formula	symmetry	method	result
BaTiN₂	I4̄2d	HSEsol	unit cell volume (Z = 4) 263.2 Å³
lead bromide	P4₂/mnm	LAK	unit cell volume (6 atoms) 241.3 Å³
BaS₆	Pbca	r²SCAN+rVV10	unit cell volume (56 atoms) 1403 Å³
Zn3FeTa2N6	P21	r2SCAN	unit cell volume (Z = 2) 301.7 Å³
ScCo2Sn	Fm-3m	MACE-MPA-0 (machine-learned potential)	unit cell volume (16 atoms) 237.5 Å³; volume per atom 14.85 Å³
EuSrO₂	Pm	PBE	unit cell volume 202.6 Å³; number of formula units Z 3; volume per atom 16.88 Å³
SnCl₃Br	Pmn2₁	MACE-MPA-0+D3(BJ) (machine-learned potential)	unit cell volume 350.7 Å³; number of atoms in the cell 10
SbP₃O₉	Cc	r2SCAN	unit cell volume 775.3 Å³; number of atoms in the cell 52; volume per atom 14.91 Å³